Simulation summary

Calculations on BaAl4Te7 in #31 with r2SCAN+rVV10 yield a Vzz(Ba) of -2.78 ×10²¹ V/m², a Ba-site field-gradient asymmetry parameter of 0.69, a magnitude of CQ(Ba) of 15.9 MHz and a highest-frequency Ba NQR line of 8.54 MHz.
With r2SCAN, we obtain for Tl2YNpO6 in Fm-3m a Vzz(Tl) of 0.00 ×10²¹ V/m², a Vzz(Y) of 0.00 ×10²¹ V/m², a Vzz(Np) of 0.00 ×10²¹ V/m², a Vzz(O) of 2.68 ×10²¹ V/m², an O-site field-gradient asymmetry parameter of 0.00 and a magnitude of CQ(O) of 1.66 MHz.
Calculations on Ca2RhAgC in #123 with r2SCAN yield a Vzz(Ag) of 0.75 ×10²¹ V/m², an Ag-site field-gradient asymmetry parameter of 0.00, a Vzz(C) of -4.90 ×10²¹ V/m² and a C-site field-gradient asymmetry parameter of 0.00.
With r2SCAN+rVV10, we obtain for C14H12N2O10Zn in #14 a Vzz(N) of -7.49 ×10²¹ V/m², a N-site field-gradient asymmetry parameter of 0.16, a magnitude of CQ(N) of 3.70 MHz, a highest-frequency N NQR line of 2.92 MHz, a Vzz(Zn) of -7.03 ×10²¹ V/m² and a Zn-site field-gradient asymmetry parameter of 0.39.
Calculations on Ti6Al2N in P-3m1 with r2SCAN yield a Vzz(Ti) of -4.90 ×10²¹ V/m², a Ti-site field-gradient asymmetry parameter of 0.60, a magnitude of CQ(Ti) of 29.2 MHz, a highest-frequency Ti NQR line of 6.03 MHz, a Vzz(Al) of -0.26 ×10²¹ V/m² and an Al-site field-gradient asymmetry parameter of 0.00.
With r2SCAN, we obtain for ZrNiRu2B in #123 a Vzz(Zr) of -2.71 ×10²¹ V/m², a Zr-site field-gradient asymmetry parameter of 0.00, a magnitude of CQ(Zr) of 11.5 MHz, a highest-frequency Zr NQR line of 3.45 MHz, a Vzz(Ni) of 1.81 ×10²¹ V/m² and a Ni-site field-gradient asymmetry parameter of 0.00.
With r2SCAN, we obtain for Y2ZrInN in #123 a Vzz(In) of -4.42 ×10²¹ V/m², an In-site field-gradient asymmetry parameter of 0.00, a magnitude of CQ(In) of 82.5 MHz, a highest-frequency In NQR line of 13.7 MHz, a Vzz(N) of -1.72 ×10²¹ V/m² and a N-site field-gradient asymmetry parameter of 0.00.
With r2SCAN, we obtain for NaLiAlTi(PO4)3 in C2 a Vzz(Na) of -1.74 ×10²¹ V/m², a Na-site field-gradient asymmetry parameter of 0.51, a magnitude of CQ(Na) of 4.38 MHz, a highest-frequency Na NQR line of 2.29 MHz, a Vzz(Li) of 0.26 ×10²¹ V/m² and a Li-site field-gradient asymmetry parameter of 0.76.
Calculations on NaAgF4 in #140 with r2SCAN yield a Vzz(F) of 20.8 ×10²¹ V/m² and a F-site field-gradient asymmetry parameter of 0.05.
With r2SCAN+U, we obtain for CuZnP2O7 in #14 a Vzz(Cu) of -18.3 ×10²¹ V/m², a Cu-site field-gradient asymmetry parameter of 0.43, a magnitude of CQ(Cu) of 97.3 MHz, a highest-frequency Cu NQR line of 50.1 MHz, a Vzz(Zn) of 4.76 ×10²¹ V/m² and a Zn-site field-gradient asymmetry parameter of 0.28.
Calculations on PrCo2Ge2 in #139 with r2SCAN yield a Vzz(Co) of -2.70 ×10²¹ V/m², a Co-site field-gradient asymmetry parameter of 0.95, a magnitude of CQ(Co) of 27.5 MHz, a highest-frequency Co NQR line of 5.31 MHz, a Vzz(Ge) of 9.51 ×10²¹ V/m² and a Ge-site field-gradient asymmetry parameter of 0.07.
Calculations on SrAg2NiF6 in #14 with r2SCAN+U yield a Vzz(Ni) of -1.24 ×10²¹ V/m², a Ni-site field-gradient asymmetry parameter of 0.76, a magnitude of CQ(Ni) of 4.85 MHz and a highest-frequency Ni NQR line of 2.65 MHz.
With r2SCAN, we obtain for HgZnS2 in #31 a Vzz(Zn) of -0.55 ×10²¹ V/m², a Zn-site field-gradient asymmetry parameter of 0.64, a magnitude of CQ(Zn) of 1.63 MHz and a highest-frequency Zn NQR line of 0.459 MHz.
With r2SCAN+rVV10, we obtain for CsTlPbBr6 in P312 a Vzz(Pb) of 2.71 ×10²¹ V/m², a Pb-site field-gradient asymmetry parameter of 0.00, a Vzz(Br) of 25.2 ×10²¹ V/m², a Br-site field-gradient asymmetry parameter of 0.63, a magnitude of CQ(Br) of 188 MHz and a highest-frequency Br NQR line of 100 MHz.
Calculations on Fe2CoPt2 in C2/m with r2SCAN yield a Vzz(Fe) of -1.03 ×10²¹ V/m², a Fe-site field-gradient asymmetry parameter of 0.25, a Vzz(Co) of 4.51 ×10²¹ V/m², a Co-site field-gradient asymmetry parameter of 0.60, a magnitude of CQ(Co) of 45.8 MHz and a highest-frequency Co NQR line of 9.45 MHz.
With r2SCAN+U, we obtain for KMnScF6 in #163 a Vzz(K) of -0.43 ×10²¹ V/m², a K-site field-gradient asymmetry parameter of 0.00, a magnitude of CQ(K) of 0.628 MHz, a highest-frequency K NQR line of 0.314 MHz, a Vzz(Mn) of 1.95 ×10²¹ V/m² and a Mn-site field-gradient asymmetry parameter of 0.00.